Computed values

intermetallic TlNbSn2 [P63mc] was studied in DFT (PBE), where its unit-cell volume equals 194.0 Å³ and its number of atoms in the cell equals 8.